We ran HSE06+D3 on C<sub>10</sub>H<sub>4</sub>N<sub>2</sub>S<sub>2</sub> [No. 2] and found that its unit-cell volume is 232.8 Å³ and its number of formula units Z is 1.
We ran r2SCAN on Ca2SnSiTe6 [P-1] and found that its unit-cell volume (80 atoms) is 2775 Å³ and its volume per atom is 34.69 Å³.
We ran PBEsol on In4ScBAs5N [P3m1] and found that its unit-cell volume is 285.6 Å³, its number of atoms in the cell is 12 and its volume per atom is 23.80 Å³.
We ran r2SCAN on HfZrCu3 [Cmcm] and found that its unit-cell volume (Z = 4) is 318.0 Å³.
When InAlTeO<sub>6</sub> [No. 149] is calculated with r2SCAN, the unit-cell volume (Z = 1) is 99.45 Å³.
When Ga<sub>2</sub>Se<sub>2</sub>Te [No. 71] is calculated with PET-OMAD-S (machine-learned potential), the unit-cell volume is 239.1 Å³ and the number of formula units Z is 2.
We ran PBE on rhodium metal (Rh) and found that its unit-cell volume (4 atoms) is 56.15 Å³.
When BiGaN2 [R-3m] is calculated with optB88-vdW, the unit-cell volume (hexagonal axes, 12 atoms) is 165.3 Å³.
When Pb<sub>4</sub>STe<sub>2</sub>Se [No. 139] is calculated with r2SCAN, the unit-cell volume is 1013 Å³ and the number of formula units Z is 4.
When Sc<sub>8</sub>Te<sub>7</sub> [No. 139] is calculated with r²SCAN+rVV10, the unit-cell volume is 775.2 Å³ and the number of atoms in the cell is 30.
We ran PBEsol on yttrium phosphide (YP) [No. 225] and found that its unit-cell volume is 176.0 Å³ and its number of formula units Z is 4.
When Eu<sub>3</sub>Ni<sub>6</sub>Si<sub>2</sub> [No. 229] is calculated with r2SCAN, the unit-cell volume is 691.7 Å³ and the number of formula units Z is 4.
When beta-InSe [P63/mmc] is calculated with PET-OMat-S+D3(BJ) (machine-learned potential), the unit-cell volume (Z = 4) is 236.2 Å³.
We ran r²SCAN+rVV10 on lithium orthoborate (Li<sub>3</sub>BO<sub>3</sub>) [No. 62] and found that its unit-cell volume (28 atoms) is 255.6 Å³.
When hexagonal yttrium orthoaluminate [No. 194] is calculated with r2SCAN, the unit-cell volume (10 atoms) is 117.6 Å³ and the volume per atom is 11.76 Å³.
When Ag<sub>2</sub>CuAl<sub>3</sub> [No. 156] is calculated with MACE-MPA-0 (machine-learned potential), the unit-cell volume is 95.28 Å³ and the number of formula units Z is 1.
We ran PBEsol+D3(BJ) on BeZnTeSe [Pmc21] and found that its unit-cell volume (8 atoms) is 170.7 Å³.
We ran r²SCAN+rVV10 on SnSb<sub>2</sub>Te<sub>4</sub> [No. 166] and found that its unit-cell volume (hexagonal axes, 21 atoms) is 686.1 Å³.
When Ta<sub>6</sub>TiVCo<sub>4</sub> [No. 38] is calculated with r²SCAN-L, the unit-cell volume is 359.9 Å³ and the number of atoms in the cell is 24.
We ran PET-OMAD-S (machine-learned potential) on Ga3AlP2As2 [Pm] and found that its unit-cell volume is 171.4 Å³ and its number of formula units Z is 1.
When zeta phase FeZn<sub>13</sub> is calculated with SevenNet-l3i5 (machine-learned potential), the unit-cell volume is 411.8 Å³, the number of atoms in the cell is 28 and the volume per atom is 14.71 Å³.
When CdBiS<sub>2</sub>Br [No. 12] is calculated with PBEsol, the unit-cell volume (Z = 4) is 486.3 Å³.
We ran r²SCAN+rVV10 on YIn<sub>11</sub>N<sub>12</sub> [No. 36] and found that its unit-cell volume is 1502 Å³, its number of formula units Z is 4 and its volume per atom is 15.65 Å³.
When Sr7NiGe [P-6m2] is calculated with r2SCAN, the unit-cell volume is 406.7 Å³, the number of formula units Z is 1 and the volume per atom is 45.19 Å³.
We ran r²SCAN+U on Cr<sub>4</sub>Si<sub>3</sub>F<sub>24</sub> [No. 148] and found that its unit-cell volume (hexagonal axes, 93 atoms) is 1048 Å³.
We ran PBEsol on PbTiO3 [Imma] and found that its unit-cell volume is 240.7 Å³ and its number of formula units Z is 4.
We ran PBEsol on TlYTe<sub>2</sub> [No. 140] and found that its unit-cell volume is 517.4 Å³ and its number of atoms in the cell is 16.
When LaFeO3 [Pnma] is calculated with PBEsol, the unit-cell volume is 223.7 Å³ and the number of atoms in the cell is 20.
We ran r2SCAN on Pd<sub>13</sub>Si<sub>2</sub> [No. 2] and found that its unit-cell volume (15 atoms) is 220.5 Å³ and its volume per atom is 14.70 Å³.
We ran r²SCAN+rVV10 on Cs<sub>3</sub>CdTl<sub>5</sub> [No. 63] and found that its unit-cell volume (Z = 4) is 1454 Å³.
When InSbSe<sub>3</sub> [No. 160] is calculated with rVV10, the unit-cell volume (hexagonal axes) is 412.4 Å³ and the number of formula units Z is 3.
We ran r2SCAN on ScZrTa<sub>3</sub>Os<sub>5</sub> [No. 160] and found that its unit-cell volume (hexagonal axes, Z = 3) is 487.2 Å³.